DFT results

the palladium selenide PdSe2 (space group C2/m, No. 12) was studied in PBEsol+DMFT, where its electronic specific heat coefficient C_el/T equals 3.114 mJ/(mol K²). Pd (space group Fm-3m, No. 225) was studied in PBEsol+DMFT, where its electronic specific heat coefficient C_el/T equals 6.929 mJ/(mol K²). Experimentally, Pd (Fm-3m) has a Sommerfeld coefficient of 9.9 mJ/(mol K²) (low-temperature heat capacity). Co3Ni (space group Pm-3m) (at 3 GPa) was studied in PBEsol+DMFT, where its electronic specific heat coefficient C_el/T equals 76.92 mJ/(mol K²). Within PBEsol+DMFT, ordered Ta0.5Nb0.5B2 (space group Pmma, No. 51) (2 + 2 superlattice) is found to have an electronic specific heat coefficient C_el/T of 2.460 mJ/(mol K²). W2RuPt intermetallic (space group I4/mmm, No. 139) was studied in PBEsol+DMFT, where its electronic specific heat coefficient C_el/T equals 4.484 mJ/(mol K²). The (010) surface of Hf2NbAl (space group Cmcm) (4.9 Å film) was studied in PBEsol+DMFT, where its electronic specific heat coefficient C_el/T equals 5.832 mJ/(mol K²). The (001) surface plane of PtNi2 intermetallic (space group I41/amd, No. 141) (16.5 Å film) was studied in PBEsol+DMFT (remark: doubtful: the k-mesh, or the interpolation on it, may be too coarse), where its electronic specific heat coefficient C_el/T equals 34.83 mJ/(mol K²). Within PBEsol+DMFT, the zirconium vanadium nitride ZrV5N6 (space group P-3m1, No. 164) (on the lattice of ZrTi5N6) is found to have an electronic specific heat coefficient C_el/T of 43.27 mJ/(mol K²). NbZn2Ga (space group P4/mmm) (-2.25% uniaxial strain along [100]) was studied in PBEsol+DMFT, where its electronic specific heat coefficient C_el/T equals 2.260 mJ/(mol K²). Ru4AlGe5 (space group Amm2) was studied in PBEsol+DMFT, where its electronic specific heat coefficient C_el/T equals 35.34 mJ/(mol K²). Within PBEsol+DMFT, the iron titanium sulfide FeTi2S4 (space group C2/m, No. 12) (at 2 GPa) is found to have an electronic specific heat coefficient C_el/T of 12.453 mJ/(mol K²). Within PBEsol+DMFT, ZrFe4Au (space group F-43m) (-1% biaxial strain in the (001) plane) is found to have an electronic specific heat coefficient C_el/T of 184.50 mJ/(mol K²). Within PBEsol+DMFT, the lutetium manganese boride LuMn2B6 (space group Immm, No. 71) is found to have an electronic specific heat coefficient C_el/T of 23.211 mJ/(mol K²). Within PBEsol+DMFT, Cr2FeAl intermetallic (space group Pmmm, No. 47) (-1.2% biaxial strain in the (001) plane) is found to have an electronic specific heat coefficient C_el/T of 15.024 mJ/(mol K²). Within PBEsol+DMFT, a (010)-oriented slab of IrCo intermetallic (about 8 Å thick ({0001} on the underlying hexagonal axes)) is found to have an electronic specific heat coefficient C_el/T of 16.202 mJ/(mol K²). Within PBEsol+DMFT, Au2Ti intermetallic (space group Cmcm, No. 63) is found to have an electronic specific heat coefficient C_el/T of 13.821 mJ/(mol K²).